Boltzmann equation in r²SCAN, with In's mass set to 27 gives yttrium indium oxide (Y3InO6) (space group Cmc21, No. 36) (temperature: 300, mass of: In, mass: 27.0) a share of the lattice thermal conductivity that is tunnelling between modes at 300 K by the Boltzmann equation in r2SCAN, with one element's mass changed of 11.14 %, a share of the heat-carrying phonons' scattering that is by four-phonon collisions at 300 K by the Boltzmann equation in r2SCAN, with one element's mass changed of 8.0 %, a free path beyond which half of the heat is carried at 300 K by the Boltzmann equation in r2SCAN, with one element's mass changed of 33.4 nm, a lattice thermal conductivity along a at 300 K by the Boltzmann equation in r2SCAN, with one element's mass changed of 3.83 W/(m K), a lattice thermal conductivity along b at 300 K by the Boltzmann equation in r2SCAN, with one element's mass changed of 3.61 W/(m K) and a lattice thermal conductivity along c at 300 K by the Boltzmann equation in r2SCAN, with one element's mass changed of 5.89 W/(m K).
Boltzmann equation in r²SCAN, with S's mass set to 12 gives stannite CuZn2InS4 (space group I-42m) (temperature: 300, mass of: S, mass: 12.0) a share of the lattice thermal conductivity that is tunnelling between modes at 300 K by the Boltzmann equation in r2SCAN, with one element's mass changed of 1.32 %, a share of the heat-carrying phonons' scattering that is by four-phonon collisions at 300 K by the Boltzmann equation in r2SCAN, with one element's mass changed of 12.9 %, a free path beyond which half of the heat is carried at 300 K by the Boltzmann equation in r2SCAN, with one element's mass changed of 321.6 nm, a lattice thermal conductivity along a at 300 K by the Boltzmann equation in r2SCAN, with one element's mass changed of 15.40 W/(m K), a lattice thermal conductivity along b at 300 K by the Boltzmann equation in r2SCAN, with one element's mass changed of 15.40 W/(m K) and a lattice thermal conductivity along c at 300 K by the Boltzmann equation in r2SCAN, with one element's mass changed of 14.57 W/(m K).